Calculated properties

| crystal | symmetry | system | method | remark | result |
|---|---|---|---|---|---|
| La3FeGe | #99 | - | HSE | - | V/N 27.5 Å³ per atom |
| trigonal La2O3(01-11) with a rhombohedral LaAlO3(01-12) overlayer | - | - | r2SCAN+rVV10 | - | closest atomic contact across the interface 2.29 Å |
| crystalline NbC on amorphous ZrO2 | - | - | r²SCAN | a learned potential made the glass | vacuum work function of the separated metal slab 3.621 eV; unrelaxed work of adhesion 1.992 J/m2 |
| K3MoO3(PO4) | #12 | mobile holes (h⁺) | HSE06 + spin-orbit coupling | The holes are so heavy that they may hop rather than move in bands, which the calculation assumes | S (300 K, doping 1e+18 cm⁻³) 736 μV K⁻¹; S (300 K, doping 1e+19 cm⁻³) 538 μV K⁻¹; S (300 K, doping 1e+20 cm⁻³) 338 μV K⁻¹; S (300 K, doping 1e+21 cm⁻³) 130 μV K⁻¹ |
| Fe3Pt | #166 | - | r²SCAN | - | plasma energy 6.61 eV; vF,rms 6.59 ×10⁵ m/s; ρ·λ 8.92 ×10⁻¹⁶ Ω m²; lowest plasma frequency ωp 6.34 eV; largest principal value of ωp 7.12 eV; best-axis ρλ 6.61 ×10⁻¹⁶ Ω m² |
| Hf2Nb2In | I4/mmm | - | LDA (VWN) | - | D(E) averaged from about 0.4 eV below to about 0.4 eV above EF 0.865 states/eV per atom |
| Hf3CoAl3Ge2 | #189 | - | r²SCAN | - | magnitude of the Co quadrupole coupling constant 6.86 MHz; position of the highest-frequency peak in the cobalt NQR spectrum 1.47 MHz; EFG tensor eigenvalue Vzz for Al -2.24 ×10²¹ V/m²; EFG asymmetry (Al) 0.25; magnitude of the Al quadrupole coupling constant 7.95 MHz; position of the highest-frequency peak in the aluminum NQR spectrum 2.36 MHz |
| La8CoRuIr2 | #10 | 99Ru Mössbauer spectroscopy | r²SCAN | - | isomer shift at Ru nuclei with respect to a metallic Ru absorber 0.38 mm/s; Ru quadrupole coupling constant 0.38 mm/s; EFG tensor eigenvalue Vzz for Ru 4.86 ×10²¹ V/m²; EFG asymmetry (Ru) 0.22 |
| Bi2SeS2 | #166 | - | HSE | - | calculated bandgap 1.22 eV |
| ZnTeI | #12 | - | r2SCAN+rVV10 | - | energy above the convex hull 28 meV/atom; atomization energy per atom 2.37 eV per atom; D_calc 5.34 g/cm³; spin-orbit-corrected formation energy per atom -0.475 eV per atom |
| Ni(001)/Ca-ended CaZrO3(010) interface | - | - | r2SCAN+rVV10 with HSE06 band edges | - | Schottky barrier height for electrons 2.24 eV |
| Hf2Ir3In2 | #166 | - | r²SCAN | - | shear modulus 62.5 GPa; E-modulus 167 GPa; Poisson ratio 0.34; D_calc 14.7 g/cm³; bulk modulus 169 GPa; elastic anisotropy index Aᵁ 0.38 |